r2SCAN+rVV10 gives tetragonal CuSn₂As₃ (space group I-4m2) a unit-cell volume (Z = 2) of 306.0 Å³. r2SCAN gives tetragonal AgBr (space group P4₂/mnm) a unit-cell volume of 252.4 Å³ and a number of atoms in the cell of 8. PBEsol gives trigonal Ba₂PdSn₆ (space group P-3m1) a unit-cell volume of 247.8 Å³ and a number of formula units Z of 1. r2SCAN gives monoclinic ordered Ta₀.₅Nb₀.₅Ir₅ (space group C2/m) a unit-cell volume of 351.8 Å³ and a number of atoms in the cell of 24.